Simulation summary

| Formula | Space group | Functional | Result |
|---|---|---|---|
| monoclinic Ru$_8$Si$_3$Ge | No. 6 | r2SCAN | unit cell volume 158.6 Å³; number of formula units Z 1 |
| tetragonal SrNi$_4$In$_2$ | No. 140 | r2SCAN | unit cell volume (28 atoms) 490.6 Å³; volume per atom 17.52 Å³ |
| SrAuP | P213 | r2SCAN | unit cell volume (12 atoms) 289.9 Å³ |
| tetragonal MgGeN$_2$ | No. 122 | PET-OMat-S (machine-learned potential) | unit cell volume (Z = 4) 193.3 Å³ |
| cubic Fe$_3$Ge | No. 223 | LDA | unit cell volume 89.05 Å³; number of atoms in the cell 8 |
| cubic K$_2$SiF$_6$ | - | r2SCAN | unit cell volume (Z = 4) 518.8 Å³; volume per atom 14.41 Å³ |
| tetragonal Cu$_2$AuInTiSe$_4$ | No. 111 | PET-OMat-S (machine-learned potential) | unit cell volume 231.2 Å³; number of formula units Z 1; volume per atom 25.68 Å³ |
| monoclinic FeNi$_4$ | No. 12 | MEAM (force field) | unit cell volume 111.9 Å³; number of formula units Z 2; volume per atom 11.19 Å³ |
| tetragonal RbCsSe | No. 129 | AM05 | unit cell volume (6 atoms) 259.8 Å³ |
| tetragonal CaZrV$_2$O$_8$ | No. 119 | r2SCAN+D3(BJ) | unit cell volume 299.4 Å³; number of formula units Z 2 |
| tetragonal Sn$_2$SiGeO$_8$ | No. 119 | r2SCAN | unit cell volume 264.9 Å³; number of formula units Z 2 |
| W3Al8 | C2/m | r2SCAN | unit cell volume (22 atoms) 327.8 Å³; volume per atom 14.90 Å³ |